Computed values

monoclinic Hg2VO3 [C2/m], carriers: holes
functional: HSE06 with spin-orbit coupling where it matters, averaged at 300 K, over all directions
average hole effective mass (HSE06): 0.42 mₑ